crystal & space group & case & theory & remark & result \\
\hline
Sr$_{2}$Au$_{4}$Ga$_{3}$Sb & P$\bar{4}$m2, no. 115 & - & r²SCAN & - & states at the Fermi level 0.43 per eV per atom \\
LaCoGa3 & I4mm & - & r²SCAN & - & log moment slope with log volume 1.15; hydrostatic bulk modulus 84.9 GPa \\
Zr3C2 & R-3m & - & r²SCAN & - & formation energy -0.85 eV per atom \\
CoTaSe$_{2}$ & P2$_{1}$/c, no. 14 & - & r2SCAN+rVV10 & - & field gradient Vzz (Co) 8.11 ×10²¹ V/m²; field gradient's asymmetry (Co) 0.58; quadrupole coupling size (Co) 82.4 MHz; highest NQR line (Co) 17.0 MHz; field gradient Vzz (Ta) 28.3 ×10²¹ V/m²; field gradient's asymmetry (Ta) 0.61 \\
YPd & Cmcm, no. 63 & - & GGA-PBEsol & - & lowest optical phonon at the zone centre (negative if imaginary) 93.83 cm⁻¹ \\
CaMn$_{2}$Co$_{5}$ & P6$_{3}$/mmc, no. 194 & - & r²SCAN & - & magnetic moment 1.99 μB per atom \\
Ta$_{2}$FeCo$_{3}$ & R$\bar{3}$m, no. 166 & - & r2SCAN+SOC & - & spin magnetisation 1.09 T \\
tetragonal germanium dioxide (100) grown on calcium selenide (100) & - & - & r2SCAN+rVV10 with HSE06 band edges & - & valence offset (film less substrate) -3.46 eV; conduction offset (film less substrate) -2.56 eV \\
BiPtAlO$_{6}$ & P$\bar{3}$1c, no. 163 & 300 K & r²SCAN & - & lattice thermal conductivity (a) 20 W/(m K); lattice thermal conductivity (b) 20 W/(m K); lattice thermal conductivity (c) 18 W/(m K) \\
Zr$_{5}$CuSb$_{3}$ & P6$_{3}$/mcm, no. 193 & - & r²SCAN & - & mean on site force constant (Zr) 150 N/m; mean on site force constant (Cu) 84 N/m; mean on site force constant (Sb) 152 N/m \\
AgFeCr4Se8 & F-43m & - & r2SCAN shifted to the HSE06 gap & - & refractive index at long wavelengths 3.50; electronic permittivity 12.3; refractive index at 589 nm 2.94; onset of direct absorption at 1 per μm 1.33 eV; calculated onset above band gap 0.68 eV; onset of direct absorption at 10 per μm 1.50 eV \\
Y$_{3}$Se$_{4}$ & Cmmm, no. 65 & start: r²SCAN & G0W0@r2SCAN & - & lifetime of electrons at 2 eV by G0W0 3.6 fs; inelastic mean free path of electrons at 2 eV by G0W0 1.5 nm; inelastic mean free path of electrons at 5 eV by G0W0 0.8 nm \\
Ni$_{2}$AgCu$_{2}$Al$_{5}$ & C2/m, no. 12 & - & EAM (force field) & doubtful: it relaxed to a cell whose proportions differ from the given one's by over 8% & volume 15.9 Å³ per atom \\
ordered Cd$_{0.5}$Zn$_{0.5}$Se & R3m, no. 160 & biaxially strained by -1% in the (0001) plane & r²SCAN & - & volume 25.4 Å³ per atom \\
C$_{6}$H$_{4}$CdN$_{4}$S$_{2}$ & P2$_{1}$/m, no. 11 & holes in the valence band & r2SCAN+SOC & - & highest power factor over relaxation time (300 K) 13 ×10¹⁰ W/(m K² s); highest power factor over relaxation time (600 K) 18 ×10¹⁰ W/(m K² s); highest power factor over relaxation time (900 K) 19 ×10¹⁰ W/(m K² s) \\
C$_{14}$H$_{12}$ClN$_{5}$ & P$\bar{1}$, no. 2 & - & r2SCAN+rVV10 & - & elastic constant (C45) -2.7 GPa; elastic constant (C46) 0.1 GPa; elastic constant (C56) -0.6 GPa \\